Computed values

When CoCuAs (cobalt copper arsenide) (space group F-43m) is calculated with DFT-LDA, the volume of the conventional unit cell is 158.4 Å³ and the number of atoms in the cell is 12.
When Rh2GeSb (space group Pmc21) is calculated with optB86b-vdW, the volume of the conventional unit cell (Z = 2) is 136.7 Å³.
When YP (space group Fm-3m) is calculated with r2SCAN meta-GGA, the volume of the conventional unit cell is 183.5 Å³ and the number of formula units Z is 4.
We ran r2SCAN+U+rVV10 on K3Fe2Cl9 (potassium iron chloride) (space group P-3m1) and found that its volume of the conventional unit cell (Z = 1) is 342.4 Å³ and its volume per atom is 24.46 Å³.
We ran PBE+U on CoRb2Si2O6 (space group C222_1) and found that its volume of the conventional unit cell is 699.6 Å³ and its number of formula units Z is 4.
We ran PET-OMat-S+D3(BJ) (machine-learned potential) on barium iodide (space group Pnma) and found that its volume of the conventional unit cell (12 atoms) is 499.8 Å³.
When PmCdF5 (space group P-1) is calculated with r2SCAN+rVV10, the volume of the conventional unit cell (Z = 6) is 530.5 Å³.
We ran RPBE on wurtzite aluminum antimonide and found that its volume of the conventional unit cell is 123.4 Å³ and its number of formula units Z is 2.
We ran vdW-DF-cx on half-Heusler LiInGe (space group F-43m) and found that its volume of the conventional unit cell (Z = 4) is 257.9 Å³.
When Ge7Si3 (space group R3m) is calculated with PET-OMat-S (machine-learned potential), the volume of the conventional unit cell (hexagonal axes) is 681.3 Å³ and the number of atoms in the cell is 30.
When Zn3Se2Te (space group P3m1) is calculated with Stillinger-Weber (force field), the volume of the conventional unit cell (Z = 1) is 148.5 Å³ and the volume per atom is 24.74 Å³.
We ran CHGNet 0.3.0 (machine-learned potential) on Ga4Cu2S6IBr (space group P1) and found that its volume of the conventional unit cell is 320.7 Å³ and its number of formula units Z is 1.
We ran r2SCAN meta-GGA on Ca4Bi2O (space group I4/mmm) and found that its volume of the conventional unit cell is 371.7 Å³, its number of atoms in the cell is 14 and its volume per atom is 26.55 Å³.
When IrNi2GaB (space group P4/mmm) is calculated with HSE06 hybrid DFT, the volume of the conventional unit cell is 58.52 Å³ and the number of formula units Z is 1.
We ran DFT (PBEsol) on Mg3O2Se (space group Cc) and found that its volume of the conventional unit cell is 367.0 Å³, its number of atoms in the cell is 24 and its volume per atom is 15.29 Å³.
When V4TaCN4 (space group P3m1) is calculated with DFT (PBEsol), the volume of the conventional unit cell (10 atoms) is 89.77 Å³.
When Ga5P3Sb2 (space group R3m) is calculated with DFT (PBEsol), the volume of the conventional unit cell (hexagonal axes) is 699.9 Å³ and the number of formula units Z is 3.
When Pb2NiSe2Te (space group P3m1) is calculated with vdW-DF-cx, the volume of the conventional unit cell is 148.2 Å³ and the number of formula units Z is 1.
When Zr2NbMoN4 (zirconium niobium molybdenum nitride) (space group Pmm2) is calculated with r2SCAN meta-GGA, the volume of the conventional unit cell is 89.11 Å³, the number of atoms in the cell is 8 and the volume per atom is 11.14 Å³.
We ran TM on Sc2OS2 (space group P4/nmm) and found that its volume of the conventional unit cell is 171.4 Å³ and its number of formula units Z is 2.
When the Au-Zn-Ga compound Au6ZnGa (space group Cmmm) is calculated with DFT (PBEsol), the volume of the conventional unit cell is 264.9 Å³, the number of formula units Z is 2 and the volume per atom is 16.56 Å³.
When CuZnSe2 (space group P3m1) is calculated with r2SCAN meta-GGA, the volume of the conventional unit cell (24 atoms) is 513.4 Å³ and the volume per atom is 21.39 Å³.
When RbTaF6 (space group F-43m) is calculated with DFT (PBE), the volume of the conventional unit cell is 755.5 Å³ and the number of formula units Z is 4.
We ran DFT (PBEsol) on Ni (space group Fm-3m) and found that its volume of the conventional unit cell (4 atoms) is 41.50 Å³ and its volume per atom is 10.38 Å³.
We ran r2SCAN meta-GGA on the Pd-Au compound Pd3Au7 (space group C2/m) and found that its volume of the conventional unit cell (Z = 2) is 333.8 Å³.
We ran r2SCAN+rVV10 on RbPuBrCl3 (space group C2/m) and found that its volume of the conventional unit cell is 735.4 Å³ and its number of formula units Z is 4.
We ran r2SCAN meta-GGA on K2MgPb (space group Cmcm) and found that its volume of the conventional unit cell (16 atoms) is 637.6 Å³ and its volume per atom is 39.85 Å³.
When ZnHg2SSe2 (space group Imm2) is calculated with r2SCAN meta-GGA, the volume of the conventional unit cell is 309.7 Å³ and the number of formula units Z is 2.
We ran r2SCAN+rVV10 on Ta5VC6 (tantalum vanadium carbide) (space group C2/m) and found that its volume of the conventional unit cell (24 atoms) is 259.2 Å³ and its volume per atom is 10.80 Å³.
We ran DFT (PBEsol) on Mo2CoNiGe2 (space group Pmc21) and found that its volume of the conventional unit cell (Z = 2) is 157.5 Å³ and its volume per atom is 13.12 Å³.
When Y6InBiO2 (yttrium indium bismuth oxide) (space group Fm-3m) is calculated with MS-B86bl, the volume of the conventional unit cell (Z = 4) is 887.9 Å³ and the volume per atom is 22.20 Å³.
When LiAgIn2Te4 (lithium silver indium telluride) (space group I-4) is calculated with PET-OMat-S (machine-learned potential), the volume of the conventional unit cell is 552.8 Å³ and the number of atoms in the cell is 16.